{"formula": "LaLuCu2O2Se2", "sg": "P4mm", "xc": "MACE-MPA-0 (machine-learned potential)", "min. optical phonon freq. at Γ (imag. as negative) [cm⁻¹]": 25.96}